{"compound": "PtLa2Si2", "space_group": "C2/m, monoclinic", "method": "r2SCAN", "net magnetic moment [μB/formula unit]": 0.00}
{"compound": "Ag7V5O12", "space_group": "C2, monoclinic", "method": "r2SCAN", "remark": "another spin order may be lower", "net magnetic moment [μB/formula unit]": 7.99}
{"compound": "HfMn2S6", "space_group": "P-3m1", "method": "r²SCAN+SOC", "net magnetic moment [μB/formula unit]": 6.00}
{"compound": "NaNbO2", "space_group": "P63/mmc", "method": "r²SCANh", "net magnetic moment [μB/formula unit]": 0.00}